{"compound": "tetragonal Pt2PdMgB", "space_group": "P4/mmm", "method": "r²SCAN", "zz component of the B electric-field-gradient tensor in its principal axis system [×10²¹ V/m²]": 0.62, "asymmetry parameter of the electric field gradient at B": 0.00, "absolute value of eQV_zz/h at the boron nucleus [MHz]": 0.606, "highest ν_NQR(B) [MHz]": 0.303}
{"compound": "RbLi2NbS4", "space_group": "I-42m", "method": "r2SCAN+rVV10", "electron occupation of the 4p subshell per rubidium atom": 6.0, "occupied Rb 4p band centre relative to the VBM [eV]": -9.24, "electron occupation of the 4d subshell per niobium atom": 3.8, "electron occupation of the 3p subshell per sulfur atom": 4.8, "occupied S 3p band centre relative to the VBM [eV]": -1.47}
{"compound": "orthorhombic Au4Pd3Sr2", "space_group": "Fmmm", "method": "r²SCAN", "volume per atom [A^3/atom]": 20.3}
{"compound": "monoclinic dicalcium hexaborate", "space_group": "P2_1/c", "system": "C substitutional on O, crystallographic site 4e at (0.11, 0.64, 0.03), synthesis conditions most favoring the defect", "method": "r2SCAN with HSE06 band edges", "remark": "further charges may be stable", "defect formation energy of the +1 charge state for E_F at the valence band edge [eV]": 1.55, "defect formation energy of the 0 charge state for E_F at the valence band edge [eV]": 4.10, "defect formation energy of the -1 charge state for E_F at the valence band edge [eV]": 7.66, "defect formation energy of the -2 charge state for E_F at the valence band edge [eV]": 12.82}
{"compound": "monoclinic Ge3SeS2", "space_group": "P2_1/m", "system": "positive charge carriers (holes)", "method": "HSE06 + SOC", "(S²σ/τ)_max at T = 300 K [×10¹⁰ W/(m K² s)]": 4.6, "(S²σ/τ)_max at T = 600 K [×10¹⁰ W/(m K² s)]": 13, "(S²σ/τ)_max at T = 900 K [×10¹⁰ W/(m K² s)]": 24}
{"compound": "hexagonal Zn3Pd2RhZr3", "space_group": "P-62m", "method": "r²SCAN", "reflectivity at 450 nm [%]": 54, "reflectivity at 550 nm [%]": 53, "reflectivity at 633 nm [%]": 51, "reflectivity at 650 nm [%]": 51}
{"compound": "rhombohedral InCdPSe", "space_group": "R3m", "method": "r2SCAN+rVV10 and r2SCAN", "α_e": 0.203, "polaron binding energy E_pol (electron) [meV]": 6.4, "electron polaron effective mass [m_e]": 0.081, "hole–LO-phonon Fröhlich coupling α_h": 0.485, "E_b (hole polaron) [meV]": 15, "effective mass of the hole polaron [m_e]": 0.49}
{"compound": "tetragonal chalcocite (dicopper sulfide)", "system": "conduction-band electrons", "method": "r2SCAN + SOC", "remark": "The undoped crystal's own electrons and holes change the coefficient by 10 μV/K or more up to 10¹⁸ per cm³ at 900 K, and the second set's often at heavier doping and lower temperature too. Those values hang on the gap, and on giving electrons and holes the same relaxation time. r2SCAN usually makes a gap too narrow", "peak τ-scaled power factor σS²/τ at 300 K under the constraint abs(S) ≥ 100 μV K⁻¹ [×10¹⁰ W/(m K² s)]": 2.2, "peak τ-scaled power factor σS²/τ at 600 K under the constraint abs(S) ≥ 100 μV K⁻¹ [×10¹⁰ W/(m K² s)]": 11}
{"compound": "monoclinic Sc12C5S", "space_group": "C2/m", "method": "r²SCAN", "C46 [GPa]": -13.1}
{"compound": "orthorhombic In2PbCl4", "space_group": "Pbam", "method": "r2SCAN+rVV10 shifted to the HSE06 gap", "absorption threshold for vertical transitions at α = 1 μm⁻¹ [eV]": 2.94, "calculated absorption threshold measured from the band-gap energy [eV]": 0.04, "absorption threshold for vertical transitions at α = 10 μm⁻¹ [eV]": 3.50, "optical absorption coefficient for vertical transitions at a wavelength of 589 nm [per μm]": 0.00, "ideal solar cell efficiency for a 0.5 μm thick absorber with direct absorption only [%]": 5.1}
{"compound": "orthorhombic RhZrP", "space_group": "Pnma", "method": "r2SCAN + SOC", "remark": "The undoped crystal's own electrons and holes change the coefficient by 10 μV/K or more up to 10²¹ per cm³ at 300 K, up to 10²¹ at 600 K and up to 10²¹ at 900 K, and the second set's often at heavier doping and lower temperature too. Those values, of which some even have their sign reversed, hang on the overlap, and on giving electrons and holes the same relaxation time. r2SCAN can close a real gap. HSE06 gives these bands no gap", "intrinsic carrier concentration at 300 K [cm^-3]": 9.9e+19, "intrinsic carrier concentration at 600 K [cm^-3]": 2.1e+20, "intrinsic carrier concentration at 900 K [cm^-3]": 3.7e+20}
{"compound": "MgNi14Cu", "space_group": "Amm2", "method": "r²SCAN", "density of states at the Fermi energy [per eV per atom]": 1.03}